wurtzite CdTe; HSE06 hybrid DFT; volume of the unit cell: 141.5 Å³; number of formula units Z: 2
BaRhSi3 in I4mm; mBEEF; volume of the unit cell (10 atoms): 190.6 Å³
AlGaN2 in R-3m; MACE-MPA-0 (machine-learned potential); volume of the unit cell (hexagonal axes): 109.2 Å³; number of formula units Z: 3
AgBS2 in C2/c; GGA-PBEsol; volume of the unit cell (Z = 4): 307.4 Å³
Ti8CuBi2 in C2/m; r2SCAN meta-GGA; volume of the unit cell (Z = 2): 395.3 Å³
ZnSe in P63mc; r²SCAN+D4; volume of the unit cell (20 atoms): 449.6 Å³
Ir3Ge2 in P-3m1; PET-OMat-S (machine-learned potential); volume of the unit cell (Z = 1): 78.62 Å³
ReCu2Cl6 in R-3; r²SCAN+rVV10 (remark: not the ground state); volume of the unit cell (hexagonal axes): 572.0 Å³; number of atoms in the cell: 27
MnNb2O6 in Pbcn; r²SCAN+D3 (remark: D3 may have made this false); volume of the unit cell (36 atoms): 418.3 Å³; volume per atom: 11.62 Å³
Tl6SiGeF14 in Cmmm; PET-OMat-S (machine-learned potential); volume of the unit cell (44 atoms): 795.2 Å³; volume per atom: 18.07 Å³
L21 Ru2MnGa; MACE-MPA-0 (a learned potential that was trained on PBE), at its own relaxed structure and not DFT's; volume of the unit cell: 219.2 Å³; number of formula units Z: 4
K2PdC2 in P-3m1; HSE06 hybrid DFT; volume of the unit cell (Z = 1): 121.2 Å³